First-principles data

Fe-Pd-Ni compound FePd2Ni in No. 10, pressure: 4 GPa
functional: MN15-L
magnetic moment: 1.2 μB/atom